Crystal & Space group & Theory & Result \\
\hline
α-bismuth(III) selenide & - & MACE-MPA-0+D3(BJ) (machine-learned potential) & cell volume V (hexagonal axes, Z = 3) 424.3 Å³ \\
PbCdS2 & I-42d & PET-MAD-S 1.6 (machine-learned potential) & cell volume V 426.9 Å³; number of formula units Z 4 \\
hexagonal Mg$_4$Pt$_2$GaSn & P-6m2, no. 187 & GGA-PBEsol & cell volume V (Z = 1) 148.2 Å³; volume per atom 18.53 Å³ \\
Rb2SbF5 & Cmcm & r2SCAN meta-GGA & cell volume V (32 atoms) 596.5 Å³ \\
cubic K$_2$SiH$_6$ (potassium hexahydridosilicate) & Fm-3m, no. 225 & r2SCAN+D3(BJ) & cell volume V 442.7 Å³; number of atoms in the cell 36 \\
Ru5Rh & R32 & PET-OMat-S (machine-learned potential) & cell volume V (hexagonal axes, Z = 3) 248.4 Å³ \\
InAlSb2 & R3m & GGA-PBEsol & cell volume V (hexagonal axes) 382.6 Å³; number of atoms in the cell 12 \\
tetragonal TiPd$_5$Si & P4/mmm, no. 123 & r2SCAN meta-GGA & cell volume V (Z = 1) 104.5 Å³; volume per atom 14.93 Å³ \\